rVV10 run on S4SnW [Cm], lattice fixed to that of WSnSe4 finished: theoretical band gap = 0.00 eV
hybrid DFT (HSE06) run on In4Al2AsPSb4 [C2] finished: mass per unit volume = 5.078 g/cm^3, average nearest-neighbour interatomic distance = 2.638 Å, cell parameter a = 6.222 Å, unit cell dimension b = 18.69 Å, c lattice constant = 6.222 Å, conventional unit cell angle β = 90.49 °
DFT (r2SCAN) run on Fe7La2 [R-3m] finished: d_NN(Fe–Fe) = 2.49 Å, shortest La–Fe bond length = 3.03 Å
DFT (r2SCAN) run on RbZnBe3F9 [P-6c2] finished: n(Rb 4p) per atom summed over filled states = 6.0, band center ε_4p − E_VBM of occupied Rb states = -6.90 eV, n(Zn 3d) per atom summed over filled states = 10, band center ε_3d − E_VBM of occupied Zn states = -2.03 eV, n(F 2p) per atom summed over filled states = 5.7, band center ε_2p − E_VBM of occupied F states = -2.38 eV
DFT (r2SCAN) run on Sb3Zr5(100) [Pnma], terminated by 2 Zr over Sb finished: electron work function = 3.84 eV
DFT (r2SCAN) run on K2O12Os3Ru [C2] finished: Ru-4d N(E_F) per eV per Ru atom = 0.51, Os-5d N(E_F) per eV per Os atom = 0.62, O-2p N(E_F) per eV per O atom = 0.18
DFT (r2SCAN) run on ScMgIr2Ga2 [P-3m1] finished: interband imaginary permittivity ε″ at 0.5 eV = 20, interband imaginary permittivity ε″ at 0.75 eV = 31, interband imaginary permittivity ε″ at 1 eV = 30, interband imaginary permittivity ε″ at 1.25 eV = 34, interband imaginary permittivity ε″ at 1.5 eV = 35, interband imaginary permittivity ε″ at 2 eV = 23
r2SCAN+rVV10 run on RbCdPdBr6 [C2] finished: hole mass 19° off [10−1] = 17 m₀, hole effective mass along b = 31 m₀, hole eff. mass (22° from bc-plane normal) = 43 m₀
DFT (PBEsol) run on HgS3TeZn3 [R3m], +1.6% [1-100] uniaxial strain (remark: without LO-TO splitting) finished: ω_max(Γ) = 320 1/cm
DFT (r2SCAN) run on BaF4ORu [Pbcm] finished: specific heat at constant volume at 298 K = 0.442 J g⁻¹ K⁻¹
hybrid DFT (HSE06) run on CNb3 [Immm] (remark: doubtful: it includes the strain energy of another functional's geometry) finished: formation enthalpy = -0.34 eV per atom
DFT (r2SCAN) run on Cu2GaAlSe4 [I-42m] finished: mean atomic volume = 21.7 Å³/atom
hybrid DFT (HSE06) run on F3LiNi [R-3] finished: theoretical largest energy gap near the Fermi level = 6.379 eV, theoretical HOMO-LUMO gap = 6.379 eV, largest local magnetic moment (spin contribution) = 1.782 Bohr magnetons
r2SCAN+U run on alpha-Li3O12P3V2 finished: electron effective mass at 20° from the a axis = 29 m₀
SevenNet-0 (machine-learned potential) run on AlBiBr6 [R-3] finished: C44 = 17.54 GPa, ν_VRH = 0.190, longitudinal wave velocity of the polycrystalline aggregate = 2.684 km/s, S-wave velocity of the polycrystalline material = 1.661 km/s, θ_D from the mean sound velocity = 171.9 K
DFT (r2SCAN) run on HfTaZn4 [F-43m] finished: plasma frequency = 2.94 eV, root-mean-square Fermi velocity = 3.07 ×10⁵ m/s, ρ·λ = 19.6 ×10⁻¹⁶ Ω m²